First-principles data

We ran r2SCAN on monoclinic CsTa(PO4)2 (C2/m) and found that its electron effective mass along [010] is 0.69 m₀, its conduction-band effective mass along a is 2.0 m₀ and its effective electron mass along c* is 28 m₀.
We ran r2SCAN on SrCaN2 (C2/m) and found that its electron effective mass me* at 33° from the (001) normal is 1.8 m₀, its effective mass of electrons at an angle of 33° to the crystallographic a axis is 2.8 m₀ and its electron effective mass along [010] is 3.1 m₀.
We ran r2SCAN on orthorhombic Tl2Ca2O5 (Cmc21) and found that its electron effective mass along c is 0.28 m₀, its electron effective mass along [010] is 0.41 m₀ and its conduction-band effective mass along a is 0.43 m₀.
When C7H6BNO2 (Fdd2) is calculated with r2SCAN+rVV10, the electron effective mass along [010] is 12 m₀, the conduction-band effective mass along a is 20 m₀ and the electron effective mass along c is 36 m₀.
When monoclinic K2Sb2(SO4)F6 (P21/c) is calculated with r2SCAN, the me* at 24° from [101] is 2.2 m₀, the electron effective mass along [010] is 3.0 m₀ and the me* at 16° from [10−1] is 45 m₀.
When SrSAt (C2/m) is calculated with r2SCAN+rVV10, the electron effective mass at 19° from the c axis is 0.62 m₀, the electron effective mass along [010] is 1.1 m₀ and the effective electron mass at 19° to the a* axis is 13 m₀.
When monoclinic C14H18BrF2NO3 (P21) is calculated with r2SCAN+rVV10, the conduction-band effective mass along a is 2.7 m₀ and the electron effective mass along [010] is 22 m₀.
We ran r2SCAN+rVV10 on monoclinic IrH2F6 (P21/c) and found that its conduction-band effective mass along a is 39 m₀.